the RPA on the bulk modulus (on r2SCAN's orbitals) predicts that intermetallic ScNiCuAl (No. 216) has a RPA bulk modulus of 123 GPa.